DFT results

crystal	space group	case	method	remark	result
TaN(11-20) (P-62m) on NaScO2(10-14) (R-3m)	-	-	r2SCAN+rVV10	-	shortest distance across 2.00 Å
cubic scandium oxide	Ia-3, #206	silicon-on-scandium substitution adjacent to a missing scandium atom	HSE06	-	binding energy (positive if they attract) (Fermi level at mid-gap) 1.03 eV; binding energy (positive if they attract) (Fermi level at the conduction band's bottom) -0.09 eV; binding energy (positive if they attract) (between neutral defects) 4.57 eV
MgTi6S12	C2/m	-	r2SCAN	-	formation energy -1.56 eV/atom
Mg3Pt2	C2/m, #12	-	r2SCAN	-	colour CIELAB (L*) 86; colour CIELAB (a*) 2; colour CIELAB (b*) 4; colour CIELAB (C*) 4
C10H10O3	P-1, #2	-	r2SCAN+rVV10	-	energy above hull 195 meV/atom; cohesive energy 5.02 eV/atom; density 1.46 g/cm³
AgIn3P2Se2	P-4m2, #115	at a temperature of 300 K	r2SCAN+rVV10	-	lattice thermal conductivity within one 100 nm grain (a) 1.8 W/(m K); lattice thermal conductivity within one 100 nm grain (b) 1.8 W/(m K); lattice thermal conductivity within one 100 nm grain (c) 0.48 W/(m K)
C34H32N2O4	P-1, #2	-	r2SCAN	-	r2SCAN gap without the coupling 1.98 eV
interface of In0.4375Al0.5625As0.25Sb0.75 with In0.9375Al0.0625As0.8125Sb0.1875, strained to InP0.625Sb0.375 (001)	-	-	HSE06+SOC	-	electron barrier from the first layer into the second -1.018 eV; hole barrier from the first layer into the second 0.183 eV; theoretical first layer's gap 1.076 eV; theoretical second layer's gap 0.241 eV
Ag3ZnIn	P-1, #2	-	r2SCAN	-	resistivity times mean free path along worst axis 15.5 ×10⁻¹⁶ Ω m²
ordered Cs2Se0.5S0.5	P4/mmm, #123	-	r2SCAN+rVV10	-	bulk over shear modulus 2.81; longitudinal sound speed 2.44 km/s; transverse sound speed 1.20 km/s; mean sound speed 1.35 km/s; Debye temperature 112 K; minimum lattice thermal conductivity 0.21 W/(m K)
Co2MnNiB2	Fmm2	-	MACE-MPA-0 (machine-learned potential)	-	bulk modulus 195 GPa
Rb2BaNp2S7	I4/mmm, #139	-	r2SCAN+rVV10 shifted to the HSE06 gap	-	theoretical onset above band gap 0.00 eV; onset of direct absorption at 10 per μm 1.38 eV; direct absorption at 589 nm 12 per μm; efficiency of an ideal solar cell 0.5 μm thick by direct absorption 32.9 %
zinc-blende InP	F-43m	Ru substituting for In, 1 in 16	HSE06	doubtful: it includes the strain energy of another functional's geometry	substitution energy 1.91 eV
CaPdF4	I4/mcm, #140	-	r2SCAN	-	electron mass (in the ab plane) 3.6 m_e; electron mass (along c) 1.1 m_e
Y3Si6N11	P4bm, #100	-	G₀W₀@r2SCAN	-	theoretical band gap by G0W0 4.80 eV
Rb3Au7	Cmmm, #65	-	r2SCAN	-	permittivity at 633 nm (ε1) 3.8; permittivity at 633 nm (ε2) 7.5
LaNiRh2B	P4/mmm, #123	-	r2SCAN	-	unscreened plasma energy of free electrons 2.87 eV; least unscreened plasma energy over polarisations 2.25 eV; lowest plasmon 13.61 eV; sunlight absorbed by an opaque piece 48 %; daylight through a 10 nm film 19 %; width of hyperbolic range 0.00 eV
copper(I) hexafluorophosphate	Fm-3m, #225	-	r2SCAN	-	bulk modulus 43 GPa
MgPd2Al3	P6/mmm, #191	-	r2SCAN	metallic, and in good metals electrons carry most of the heat	bulk over shear modulus 1.96; longitudinal sound speed 6.09 km/s; transverse sound speed 3.35 km/s; mean sound speed 3.74 km/s; Debye temperature 434 K; minimum lattice thermal conductivity 1.1 W/(m K)
CeCmZr2O7	Imma, #74	-	r2SCAN+U	-	mean Bader charge (Ce) 2.16 e; mean Bader charge (Cm) 2.16 e; mean Bader charge (Zr) 2.68 e; mean Bader charge (O) -1.38 e
Zr3Ni8Al	R3m, #160	-	r2SCAN	-	states at the Fermi level per eV per atom of its element (Zr 4d) 0.59; states at the Fermi level per eV per atom of its element (Ni 3d) 0.59; states at the Fermi level per eV per atom of its element (Al 3p) 0.44
Ru2NiAl3	P-3m1, #164	-	HSE12s	-	density of states within about 0.2 eV of the Fermi level 0.180 states/eV per atom
LaZn2	Imma, #74	-	r2SCAN	-	highest phonon frequency 173 cm-1; mean phonon frequency 110 cm-1; Debye temperature of the mean phonon frequency 210 K; widest phonon gap 0 cm-1; zero point energy 20.4 meV/atom; isochoric specific heat at 298 K 0.270 J/(g K)
Al(100) (Fm-3m) on Gd2BiO2(001) (I4/mmm), fit 3	-	-	r2SCAN+rVV10	-	work of separation 2.20 J/m²; shortest distance across 3.01 Å; contact potential 0.307 eV
CuSn2As3	Cc, #9	at a temperature of 300 K	r2SCAN+rVV10	metallic, and in good metals electrons carry most of the heat; the lattice part leaves out scattering by electrons, so may be too high	lattice thermal conductivity 12 W/(m K); isotopically pure lattice thermal conductivity 12 W/(m K); lattice thermal conductivity in 100 nm grains 4.9 W/(m K); lattice thermal diffusivity 7.6 mm²/s; isochoric heat capacity 1.56 MJ/(m³ K); heat capacity weighted anharmonic linewidth percent of frequency 1.2
Zr2NbTe4	C2/m	-	r2SCAN+rVV10	-	electrons per atom (filled shells, Te 5p) 4.3; band centre from the Fermi level (filled shells, Te 5p) -3.62 eV
CsAg2P6O18	C2/m, #12	-	r2SCAN	-	net magnetic moment 0.04 μB/atom
La3CoZn	C2/m, #12	-	r2SCAN	-	elastic constant (C44) 18.9 GPa; elastic constant (C55) 13.7 GPa; elastic constant (C66) 13.8 GPa; elastic constant (C15) -1.8 GPa; elastic constant (C25) -0.2 GPa; elastic constant (C35) -1.6 GPa
Sr2YRh4Sn3	P-4m2, #115	-	r2SCAN	-	reflectance (450 nm) 49 %; reflectance (550 nm) 51 %; reflectance (633 nm) 48 %; reflectance (650 nm) 48 %
YBi2O4Br	P4/mmm	-	r2SCAN	-	energy above hull 0.0 meV/atom; cohesive energy 4.85 eV/atom; density 7.76 g/cm³; formation energy with spin-orbit coupling -2.064 eV/atom
Y2Ag3BiS6(100) surface	C2/m, #12	terminated by YAgS2 over YAgS2 and, on the other side, terminated by AgBiS2 over YAgS2	r2SCAN	-	mean surface energy 0.37 J/m²; filled surface states above valence top 0.40 eV; mean tensile surface stress averaged over directions 0.2 N/m
Ba5Y8Mn4O21	I4/m, #87	-	PBEsol+DMFT at 600 K with no U on the anions	-	photon energy at which an insulator's absorption reaches 5 per μm by DMFT 3.6 eV; absorption coefficient at 633 nm by DMFT 0.0 per μm; reflectance at 633 nm by DMFT 14 %; gap of the paramagnet in DMFT's optics 2.1 eV; solar absorptance of an insulator's 200 nm film by DMFT 5 %